First-principles data

Crystal & Symmetry & Method & Width of the energy range where the principal components of Re ε differ in sign [eV] & Interband ε$_{2}$ averaged over 800–2500 nm \\
\hline
intermetallic La$_{3}$MgPd$_{2}$ & P4/mmm, No. 123 & r²SCAN & 0.00 & 31 \\
intermetallic Mg$_{3}$In$_{4}$Ga & C2/m, No. 12 & r²SCAN & 0.00 & 71 \\
Mg4Au3Zn & P4/mmm & r²SCAN & 0.00 & 42 \\
intermetallic YSc$_{5}$Ag$_{4}$ & P4/mmm, No. 123 & r²SCAN & 0.00 & 29 \\
intermetallic Sc$_{6}$PdCu$_{5}$ & Cmmm, No. 65 & r²SCAN & 0.00 & 21 \\
intermetallic CaPd$_{2}$ & P6$_{3}$/mmc, No. 194 & r²SCAN & 0.00 & 37 \\
intermetallic SrLa$_{2}$Ag$_{6}$ & P6/mmm, No. 191 & r²SCAN & 0.00 & 35 \\
Co$_{3}$Si (cobalt silicide) & Pmmn, No. 59 & r²SCAN & 0.00 & 43 \\